r²SCAN predicts that Sr4N2Se (space group Cmcm) (at 300 K) has a median group velocity vg of the heat carriers in the direction of maximum thermal conductivity of 1.7 km s⁻¹ and a median lifetime of phonons carrying heat along the best-conducting direction of 1.7 ps.